cubic NaClO₃ by r²SCAN+D4 → elastic constant C33 62.3 GPa, elastic constant C44 13.3 GPa, elastic constant C66 13.3 GPa [experimental value: C44 = 11.6 GPa (cubic, single crystal, 298 K)]
galena (PbS) (space group Fm3̄m) by rev-vdW-DF2 → longitudinal speed of sound 3.63 km/s, transverse speed of sound 2.06 km/s, Debye temperature 220 K [experimental value: longitudinal speed of sound = 3460 m/s (NaCl type), transverse speed of sound = 1910 m/s, or 1.91 km/s (NaCl type), Debye temperature = 228 K]
amorphous Si55Al45 oxynitride with 28% N by r2SCAN (remark: a learned potential made the glass) → formation energy -2.404 eV/atom
CaSnN2 (space group R-3m), at 300 K by r2SCAN → lattice thermal conductivity 16 W/(m K), isotopically pure lattice thermal conductivity 17 W/(m K), lattice thermal conductivity in 100 nm grains 11 W/(m K), lattice thermal diffusivity 6.5 mm²/s, isochoric heat capacity 2.53 MJ/(m³ K), heat capacity weighted anharmonic linewidth percent of frequency 1.7
Mg3HgS4 (space group Pmn21), holes by r²SCAN + spin-orbit coupling → Seebeck coefficient at 600 K (doping 1e+18 per cm³) 746 μV/K, Seebeck coefficient at 600 K (doping 1e+19 per cm³) 548 μV/K, Seebeck coefficient at 600 K (doping 1e+20 per cm³) 352 μV/K, Seebeck coefficient at 600 K (doping 1e+21 per cm³) 170 μV/K
MgAuZn2Se4 (space group I-42m), -1.2% biaxial strain in the (001) plane by PBEsol → lowest optical phonon at the zone centre (negative if imaginary) 36.01 cm⁻¹
Mg₃MoN₄ (space group Pmn2₁) by the study of doping limits (r²SCAN+rVV10, against HSE06's band edges) → n-type doping limit below the conduction-band bottom 0.04 eV, p-type doping limit above the valence-band top 1.07 eV, higher doping limit 1.07 eV
MgScInS₄ (space group Imma), at 300 K by r2SCAN → lattice thermal conductivity within one 100 nm grain (a) 4.0 W/(m K), lattice thermal conductivity within one 100 nm grain (b) 4.3 W/(m K), lattice thermal conductivity within one 100 nm grain (c) 3.7 W/(m K)
NaSn(C₂O₄)F·H₂O (space group P1̄), 119Sn Mössbauer spectrum by r²SCAN+rVV10 → isomer shift against CaSnO3 or SnO2 (Sn) 3.22 mm/s, quadrupole splitting (Sn) 2.15 mm/s, field gradient Vzz (Sn) -25.8 ×10²¹ V/m², field gradient's asymmetry (Sn) 0.18
La8MgCo2 (space group C2/m) by r2SCAN → mean Bader charge (La) 0.41 e, mean Bader charge (Mg) 0.51 e, mean Bader charge (Co) -1.88 e
Tb₃FeGaS₇ (space group P6₃), at 300 K by r2SCAN → median free path (heat carriers) 14 nm, median speed (heat carriers) 2.1 km/s, median lifetime (heat carriers) 5.8 ps
Be₅Te₃Se₂ (space group I4̄m2), F substitutional on Se by DD-RSH-CAM → transition level above valence band (+1/-1) 2.19 eV, transition level below conduction band (+1/-1) 0.76 eV
ScP (space group P6₃/mmc) by r2SCAN → field gradient Vzz (Sc) -1.15 ×10²¹ V/m², field gradient's asymmetry (Sc) 0.00, quadrupole coupling size (Sc) 6.11 MHz, highest NQR line (Sc) 1.31 MHz
Sr₂Pt₅Ga₄ (space group Fmmm) by r2SCAN → quadrupole coupling size (Ga) 37.7 MHz, highest NQR line (Ga) 19.8 MHz
TeSO6 (space group R-3), on the lattice of TeSeO6 by r2SCAN → lowest optical phonon at the zone centre (negative if imaginary) 192.7 cm⁻¹
Rh5CuZn6 (space group Immm) by r2SCAN → states at the Fermi level 0.39 per eV per atom
HfZr₉Sn₂ (space group P4/mmm) by r2SCAN → states at the Fermi level per eV per atom of its element (Hf 5d) 0.90, states at the Fermi level per eV per atom of its element (Zr 4d) 1.13, states at the Fermi level per eV per atom of its element (Sn 5s) 0.022, states at the Fermi level per eV per atom of its element (Sn 5p) 0.29
Pb3TiO5 (space group P21) by r²SCANh (remark: without LO-TO splitting) → highest zone-center phonon 782 cm-1
CsK₂ (space group Fd3̄m) by r²SCAN+rVV10 → calculated band gap 0.00 eV
Rb3Y2ThS6 (space group C2/m) by r²SCAN+rVV10 → reflectance (450 nm) 15 %, reflectance (550 nm) 13 %, reflectance (633 nm) 10 %, reflectance (650 nm) 9 %
YCo₄Ge₆ (space group I4̄2m) by r2SCAN → electrons per atom (filled shells, Ge 4p) 2.7, band centre from the Fermi level (filled shells, Ge 4p) -4.11 eV
TlNbOBr₄ (space group C2), electrons by r²SCAN + spin-orbit coupling (remark: The undoped crystal's own electrons and holes change the coefficient by 10 μV/K or more up to 10¹⁸ per cm³ at 900 K, and the second set's often at heavier doping and lower temperature too. Those values hang on the gap, and on giving electrons and holes the same relaxation time. r2SCAN usually makes a gap too narrow. HSE06 gives these bands a gap of 1.71 eV) → Seebeck coefficient at 600 K (doping 1e+18 per cm³) -645 μV/K, Seebeck coefficient at 600 K (doping 1e+19 per cm³) -446 μV/K, Seebeck coefficient at 600 K (doping 1e+20 per cm³) -248 μV/K, Seebeck coefficient at 600 K (doping 1e+21 per cm³) -66 μV/K
Mg₂HgS₃ (space group Fdd2), Fe substitutional on Mg, site 8a at 0 0 0 by r²SCAN with HSE06 band edges → transition level above valence band (+1/0) 1.54 eV, transition level below conduction band (+1/0) 1.20 eV
Pd₃Au₂Al (space group Cmmm) by r2SCAN → volume 15.6 Å³/atom